Computed values

We ran r²SCAN on Mg₂Pd₃Sn (Cmmm, orthorhombic) and found that its bulk modulus K is 115 GPa.

When Ba2Sc2O5 (C2/c) is calculated with HSE, the electronic contribution to the dielectric constant is 3.50, the refr. index is 1.87, the birefringence Δn is 0.074, the sub-gap reflectivity R is 0.092 and the electronic polarizability αe is 17.2 Å³ per formula unit.

We ran r2SCAN+rVV10 with HSE06 band edges on F-43m InP(110) on P63/mmc AgCoO2(10-10) and found that its band offset VBM(InP) − VBM(AgCoO₂) is 0.809 eV and its band offset CBM(InP) − CBM(AgCoO₂) is -0.604 eV.

We ran r2SCAN shifted to the HSE06 gap on Ti₂Pt₂InSb (I-42d, tetragonal) and found that its theoretical offset of the absorption onset above the band gap is 0.29 eV, its absorption threshold for vertical transitions at α = 10 μm⁻¹ is 1.89 eV, its α_direct at λ = 589 nm is 50 per μm and its photovoltaic efficiency limit of a 0.5 μm film from direct optical transitions is 24.1 %.

When V₄NiB₄ (Immm, orthorhombic) is calculated with GGA-PBEsol, the magnetic moment per atom is 0.0 μ_B/atom.

We ran r2SCAN+U on Rb₂U(PO₄)₂ (P-3, trigonal) and found that its mean atoms-in-molecules (AIM) basin volume for Rb is 27.0 Å^3, its mean atoms-in-molecules (AIM) basin volume for U is 17.5 Å^3, its mean atoms-in-molecules (AIM) basin volume for P is 2.8 Å^3 and its mean atoms-in-molecules (AIM) basin volume for O is 17.8 Å^3.

When anti-CdI2-type Ti₂O (-1% axial strain in the [1-100] direction) is calculated with GFN1-xTB (tight binding), the lowest ω_opt(Γ) (< 0 if imaginary) is 154.6 cm⁻¹.

We ran r2SCAN+rVV10 on CsRbAgSb (Ama2, orthorhombic) and found that its a-axis hole effective mass is 3.0 mₑ, its m*h,b is 3.2 mₑ and its hole eff. mass (c direction) is 5.2 mₑ.

When Nb₄CoAs (P4/mcc, tetragonal) is calculated with r²SCAN, the niobium electric field gradient (Vzz) is 4.46 ×10²¹ V/m², the Nb-site field-gradient asymmetry parameter is 0.83, the Nb quadrupolar coupling constant CQ (absolute value) is 34.5 MHz, the highest nuclear quadrupole resonance frequency of niobium is 5.42 MHz, the cobalt electric field gradient (Vzz) is 5.02 ×10²¹ V/m² and the Co-site field-gradient asymmetry parameter is 0.00.

When La₄SnAs₂S (P2/m, monoclinic) is calculated with r2SCAN+rVV10, the La 5d PDOS at EF (states/eV/La atom) is 0.19, the La 4f PDOS at EF (states/eV/La atom) is 0.030, the Sn 5s PDOS at EF (states/eV/Sn atom) is 0.001, the Sn 5p PDOS at EF (states/eV/Sn atom) is 0.36, the As 4s PDOS at EF (states/eV/As atom) is 0.001 and the As 4p PDOS at EF (states/eV/As atom) is 0.059.

We ran sX-LDA on LaScAl₄ (F-43m, cubic) and found that its density of states within about 0.4 eV of the Fermi energy is 0.556 states/eV per atom.

When N substituting for S in AgAlSeS (Cc, monoclinic) is calculated with HSE (remark: further charges may be stable), the acceptor ionization energy (0/−) is 0.50 eV and the Ec − ε(0/−) is 2.18 eV.

When amorphous Zn42Sn32In26 oxide is calculated with r²SCAN (remark: a learned potential made the glass), the static dielectric constant ε0 is 15.021.

We ran DD-RSH-CAM on a Te-on-Cd antisite in CdBeTe₂ (I-42d, tetragonal) and found that its ε(−/2−) − Ev is 2.05 eV and its Ec − ε(−/2−) is 0.96 eV.

When amorphous Hf0.7In0.3O1.85 on GaN is calculated with r2SCAN with hybrid band edges (remark: a learned potential made the glass; this method failed a lab check: barrier for electrons), the band offset CBM(Hf₀.₇In₀.₃O₁.₈₅) − CBM(GaN) is 0.535 eV.

When Hf3Co2Si3 (Cmcm) is calculated with PBEsol+DMFT at 600 K with a fixed double counting, the percentage of magnetic-ion-derived states at the poorer edge of the DMFT gap Eg, reported as 0 if Eg is zero or set by a wide band is 0.00 %.